DFT results

Within r²SCAN+rVV10 shifted to the HSE06 gap, SrSnS3 (R-3) is found to have a refractive index n (λ → ∞) of 2.41, a clamped-ion dielectric permittivity ε(∞) of 5.78, a real refractive index (589 nm) of 2.58, a static electronic birefringence of 0.075, a birefringence at a wavelength of 589 nm of 0.112 and a V$_d$ of 8.9.

Within r²SCAN, NaPbTi$_2$O$_6$ (sodium lead titanium oxide) (C2/c) is found to have a volume-specific absorption cross-section σ$_{abs}$/V of a small sphere in H₂O (400–700 nm) of 3.1 μm²/μm³ and a volume-specific absorption cross-section σ$_{abs}$/V of a small sphere in H₂O (700–1350 nm) of 0.16 μm²/μm³.

the Nb-V-Pt compound NbV$_2$Pt$_8$ (C2/m) was studied in r²SCAN, where its calculated band gap equals 0.00 eV.

Within r²SCAN+U shifted to the HSE06 gap, BaNi(SO$_4$)$_2$ (C2/m) is found to have a refractive index n (λ → ∞) of 1.64, a clamped-ion dielectric permittivity ε(∞) of 2.71, a real refractive index (589 nm) of 1.66, a static electronic birefringence of 0.035, a birefringence at a wavelength of 589 nm of 0.037 and a V$_d$ of 71.